Computed values

r2SCAN-L gives SrNi2Zn3 (P6/mmm) a unit cell volume (Z = 1) of 99.74 Å³.
SevenNet-l3i5 (machine-learned potential) predicts that Co3 Hg1 Zn2 Zr3 (Amm2, No. 38) has a unit cell volume of 586.4 Å³, a number of atoms in the cell of 36 and a volume per atom of 16.29 Å³.
DFT (r2SCAN) predicts that Mo3 Nb2 Ti1 (Cmm2, No. 35) has a unit cell volume of 198.2 Å³, a number of atoms in the cell of 12 and a volume per atom of 16.52 Å³.
DFT-PBEsol gives H1 K1 O1 (P21/c, No. 14) a unit cell volume (Z = 4) of 157.9 Å³.
DFT (r2SCAN) gives B1 Ca1 Ir1 (P-6m2, No. 187) a unit cell volume of 50.28 Å³ and a number of atoms in the cell of 3.
DFT-PBEsol predicts that BaMg3Hg2 (P6/mmm) has a unit cell volume (6 atoms) of 157.3 Å³.
DFT (r2SCAN) gives Al3 B4 Be4 (I4/mmm, No. 139) a unit cell volume of 192.7 Å³ and a number of formula units Z of 2.
GFN1-xTB (tight binding) gives SiSn (Pm-3m) a unit cell volume (2 atoms) of 34.38 Å³.
PET-OMat-S (machine-learned potential) predicts that Cu3 Pb1 (Pmmn, No. 59) has a unit cell volume of 129.0 Å³, a number of atoms in the cell of 8 and a volume per atom of 16.13 Å³.
DFT (r2SCAN) predicts that NbVSn2O8 (Immm) has a unit cell volume (24 atoms) of 280.0 Å³.
r2SCANh predicts that Mg2 P2 Sr1 (P-3m1, No. 164) has a unit cell volume of 116.0 Å³ and a number of atoms in the cell of 5.
rev-vdW-DF2 gives Cr1 S1 Se1 (P2/m, No. 10) (remark: doubtful) a unit cell volume of 104.2 Å³, a number of atoms in the cell of 6 and a volume per atom of 17.36 Å³.
MEAM (force field) gives Ca (I4/mmm, No. 139) (remark: doubtful) a unit cell volume of 85.93 Å³, a number of atoms in the cell of 2 and a volume per atom of 42.97 Å³.
hybrid DFT (HSE06) gives C3H9Br2IS (C2/c, No. 15) a unit cell volume (Z = 8) of 2221 Å³.
DFT (r2SCAN) gives BaMgCu2Si2 (P-3m1) a unit cell volume (Z = 1) of 117.2 Å³.
hybrid DFT (HSE06) gives Ba2 Hg1 O6 W1 (I4/m, No. 87) a unit cell volume of 299.4 Å³ and a number of atoms in the cell of 20.
DFT (r2SCAN) predicts that Rh1 Sr4 (Fdd2, No. 43) has a unit cell volume (Z = 8) of 1782 Å³.
DFT-PBEsol predicts that Ag1 In2 Pt1 (P4/mmm, No. 123) has a unit cell volume of 73.05 Å³ and a number of atoms in the cell of 4.
DFT (r2SCAN) gives Al3 Li1 (I4/mmm, No. 139) a unit cell volume (8 atoms) of 128.5 Å³.
r2SCAN+rVV10 gives rhombohedral GeSe a unit cell volume (hexagonal axes) of 137.7 Å³, a number of formula units Z of 3 and a volume per atom of 22.95 Å³.
DFT-PBEsol gives As1 Bi2 Mg4 O12 P1 (Amm2, No. 38) a unit cell volume of 508.6 Å³, a number of atoms in the cell of 40 and a volume per atom of 12.71 Å³.
DFT (r2SCAN) gives Ba4 O15 Pb1 Zr5 (P4/mmm, No. 123) a unit cell volume (Z = 1) of 369.8 Å³.
DFT-PBEsol predicts that As1 Eu2 P3 Pd4 (Amm2, No. 38) has a unit cell volume of 341.3 Å³ and a number of formula units Z of 2.
PET-OMat-S (machine-learned potential) predicts that As1 Ga1 In1 Sb1 (R3m, No. 160) has a unit cell volume (hexagonal axes) of 357.7 Å³ and a number of formula units Z of 3.
DFT-PBE gives GaAl6P7 (R3m) a unit cell volume (hexagonal axes, Z = 3) of 876.2 Å³ and a volume per atom of 20.86 Å³.
DFT (r2SCAN) predicts that Cu3 S2 Ta1 Te2 (Cmm2, No. 35) has a unit cell volume of 376.6 Å³, a number of atoms in the cell of 16 and a volume per atom of 23.54 Å³.
DFT-PBEsol gives ordered In0.8Ga0.2P (I-4, No. 82) a unit cell volume (20 atoms) of 484.5 Å³.
MACE-MPA-0 (machine-learned potential) predicts that 9R-ZnS (R3m, No. 160) has a unit cell volume (hexagonal axes, Z = 9) of 364.5 Å³.
rVV10 gives F2 O1 Se1 (P21/m, No. 11) a unit cell volume (Z = 2) of 125.7 Å³ and a volume per atom of 15.71 Å³.
DFT-PBEsol gives Au4 Fe1 Pd1 Sb1 (P4/mmm, No. 123) (remark: not the ground state) a unit cell volume of 127.0 Å³ and a number of atoms in the cell of 7.
DFT (r2SCAN) predicts that Au1 Cd1 (P63/mmc, No. 194) has a unit cell volume of 89.15 Å³ and a number of atoms in the cell of 4.
PET-MAD-S 1.6 (machine-learned potential) gives Cl1 Li1 O1 Rb2 (P4/mmm, No. 123) a unit cell volume of 119.1 Å³, a number of formula units Z of 1 and a volume per atom of 23.82 Å³.